DFT results

We ran the study of doping limits (r2SCAN, against HSE06's band edges) on CaAl2O4 in P21/c and found that its p-type doping limit above the valence-band top is 1.58 eV and its n-type doping limit below the conduction-band bottom is 0.08 eV. When RbSb in P2$_{1}$/c is calculated with the study of doping limits (r2SCAN+rVV10, against HSE06's band edges), the p-type doping limit above the valence-band top is -0.56 eV and the n-type doping limit below the conduction-band bottom is -0.39 eV.